First-principles data

## InZnNiZr in F-43m
r2SCAN results
distance to the convex hull: 81 meV per atom
atomisation energy per atom: 3.89 eV/atom
DOS(EF): 0.37 per eV per atom
γ_band: 3.48 mJ/(mol K²)
calculated density: 8.34 g cm⁻³

## FeRhPdPt in I-4m2
r2SCAN results
distance to the convex hull: 54 meV per atom
atomisation energy per atom: 5.13 eV/atom
DOS(EF): 0.53 per eV per atom
γ_band: 5.00 mJ/(mol K²)
calculated density: 13.4 g cm⁻³
ΔHf (incl. SOC): -0.159 eV/atom

## Ga7Pd2Mg3 in R-3m
r2SCAN results
distance to the convex hull: 108 meV per atom
atomisation energy per atom: 3.02 eV/atom
DOS(EF): 0.34 per eV per atom
γ_band: 9.6 mJ/(mol K²)
calculated density: 6.16 g cm⁻³

## CdLi2K3F9 in P-3m1
r2SCAN results
distance to the convex hull: 43 meV per atom
atomisation energy per atom: 3.50 eV/atom
DOS(EF): 0.57 per eV per atom
γ_band: 20.2 mJ/(mol K²)
calculated density: 3.41 g cm⁻³

## RhNiCo2 in Pmma
r2SCAN results
distance to the convex hull: 41 meV per atom
atomisation energy per atom: 4.87 eV/atom
DOS(EF): 0.94 per eV per atom
γ_band: 8.84 mJ/(mol K²)
calculated density: 9.96 g cm⁻³

## Nb3Cu2Se6 in Cmc2_1
r2SCAN results
distance to the convex hull: 4 meV per atom
atomisation energy per atom: 4.67 eV/atom
DOS(EF): 0.32 per eV per atom
γ_band: 8.4 mJ/(mol K²)
calculated density: 6.65 g cm⁻³

## GaZn5Cu4 in C2/m
r2SCAN results
distance to the convex hull: 68 meV per atom
atomisation energy per atom: 2.63 eV/atom
DOS(EF): 0.27 per eV per atom
γ_band: 6.3 mJ/(mol K²)
calculated density: 7.88 g cm⁻³

## Zn3NiSc in Pm-3m
r2SCAN results
distance to the convex hull: 16 meV per atom
atomisation energy per atom: 2.97 eV/atom
DOS(EF): 0.50 per eV per atom
γ_band: 5.95 mJ/(mol K²)
calculated density: 6.71 g cm⁻³